Simulation summary

According to DFT-r2SCAN, Ag2 Pd2 Zn1 (I4/mmm) has a product of resistivity and electron mean free path along the least favourable axis of 11.6 ×10⁻¹⁶ Ω m².
According to r²SCAN+rVV10, Ga1 O3 Sc1 (P63cm) has a theoretical density of 5.01 g/cm³, a formation energy with respect to competing phases of -4 meV/atom and an energy of cohesion of 6.19 eV atom⁻¹.
According to DFT-r2SCAN, Ba2 Co1 N1 Pt1 (P4/mmm) has an unscreened plasma energy of the conduction electrons of 1.52 eV, a minimum Drude plasma frequency over polarization directions of 1.22 eV, an energy of the lowest plasmon mode of 9.11 eV, a percentage of solar radiation absorbed by an opaque slab of 58 %, a daylight transmission at 10 nm thickness of 30 % and a hyperbolic bandwidth of 0.00 eV.
At the r²SCAN+rVV10 level, Al1 Ga1 Se3 Te1 Zn1 (P1) shows a phonon contribution to the Helmholtz free energy (T = 50 K) of 31 meV/atom, a phonon contribution to the Helmholtz free energy (T = 100 K) of 26 meV/atom, a phonon contribution to the Helmholtz free energy (T = 200 K) of 5 meV/atom, a phonon contribution to the Helmholtz free energy (T = 298 K) of -26 meV/atom, a phonon contribution to the Helmholtz free energy (T = 600 K) of -166 meV/atom and a phonon contribution to the Helmholtz free energy (T = 1000 K) of -410 meV/atom.
At the DFT-r2SCAN level, KTaMoO6 (P3) shows an O 2p orbital occupancy per atom of 4.8 and a normalized first moment of the occupied O 2p projected density of states about the VBM of -1.80 eV.
At the r²SCAN+rVV10 level, calcium zirconate (001) (Pnma) on a nickel monoaluminide (110) (Pm-3m) substrate (remark: an idealized interface; this method failed its lab check) shows an inverse interface capacitance (electronic response only) of 0.9 m²/F and a frozen-ion interfacial contribution to the equivalent oxide thickness of 0.3 angstrom.
According to DFT-r2SCAN, TaPtGa (F-43m) has a maximum thickness-shear electromechanical coupling coefficient k² of 0.3 %, a largest thin-film piezoelectric coefficient e31,f of 0.26 C m⁻² and a largest piezoelectric energy harvesting (PEH) figure of merit of 0.33 GPa.
At the PET-OMAD-S (machine-learned potential) level, Ta5 Ti2 (I4/mmm) shows a c44 of 22.98 GPa, a ν_VRH of 0.422, a longitudinal acoustic velocity (polycrystalline average) of 3.638 km s⁻¹, an aggregate shear-wave velocity VS of 1.335 km s⁻¹ and an elastic Debye temperature θD of 174.6 K.
At the DFT-r2SCAN level, Al3 Ni5 (Cmmm) (600 K) shows a median mean free path of heat-carrying phonons of 13 nm, a median velocity of the phonons responsible for heat conduction of 3.6 km s⁻¹ and a median phonon lifetime (heat-carrying modes) of 3.4 ps.
At the r²SCAN+rVV10 level, C4 Cl2 F6 N4 P1 S4 (C2/c) shows a Vzz(P) of 0.76 ×10²¹ V/m², a phosphorus electric field gradient (EFG) asymmetry parameter of 0.01, a Vzz(Cl) of 37.7 ×10²¹ V/m², a chlorine electric field gradient (EFG) asymmetry parameter of 0.18, an unsigned quadrupole coupling constant (QCC) of Cl of 74.4 MHz and a highest pure quadrupole resonance frequency of chlorine of 37.4 MHz.
According to DFT-r2SCAN, Ba6 Cl2 O12 Pt1 Ru2(0001) surface (P-3m1) (Cl-terminated, with Ba beneath) has a m_loc of the uppermost Ru sites of 1.42 Bohr magnetons.
At the DFT-r2SCAN level, HfRhCuZn (I-4m2) shows a plasma frequency of 2.50 eV, a vF,rms of 3.96 ×10⁵ m/s, a product of electrical resistivity ρ and carrier mean free path λ of 35.4 ×10⁻¹⁶ Ω m², a min. plasma freq. of 1.37 eV, a highest plasma frequency ωp in any direction of 2.90 eV and a best-axis ρλ of 27.5 ×10⁻¹⁶ Ω m².
According to DFT-r2SCAN, ordered Hf0.2Zr0.8C (I4/mmm) has a room-temperature resistivity of 19.0 μΩ-cm.
According to DFT-r2SCAN, Sc4ZrAl5 (P4/mmm) has a Vzz(Zr) of 1.78 ×10²¹ V/m², a zirconium electric field gradient (EFG) asymmetry parameter of 0.00, an unsigned quadrupole coupling constant (QCC) of Zr of 7.57 MHz and a highest pure quadrupole resonance frequency of zirconium of 2.27 MHz.
According to DFT-r2SCAN, Zr4Ni3Ir (Pmm2) has an interband ε2 at 3 eV of 17 and an interband ε2 at 5 eV of 11.
According to DFT-r2SCAN, Co1 In1 La5 (P4/mmm) has a mean atoms-in-molecules (AIM) charge on La of 0.72 e, a mean atoms-in-molecules (AIM) charge on Co of -1.74 e and a mean atoms-in-molecules (AIM) charge on In of -1.85 e.